DFT results

compound	space group	method	Re(ε) at 633 nm	imaginary part of the dielectric constant at a wavelength of 633 nm
Ga₃CuHf₄	Pmm2, no. 25	r²SCAN	-3.8	12
Au₂CuLa₈	C2/m, no. 12	r²SCAN	-13	23
ZrRhAg2	I4/mmm	r²SCAN	20	21
Pb₂BaAs₂	R3̄m, no. 166	r2SCAN+rVV10	20	11
BiAuAg₂	Cmcm, no. 63	r²SCAN	-12	27
MgSc₂YN	P4/mmm, no. 123	r²SCAN	5.4	14
Mo₂WV	P4/mmm, no. 123	r²SCAN	-2.5	27
Sc6As2SeS3	C2/m	r²SCAN	1.9	3.8
Pd4Au3Bi2	C2/m	r²SCAN	-5.7	18
Ga₇Zn₅Ca	Imm2, no. 44	r²SCAN	-35	30
ZnNiY₂	Amm2, no. 38	r²SCAN	-5.1	15
Al₂InAg₂	P4/mbm, no. 127	r²SCAN	-31	31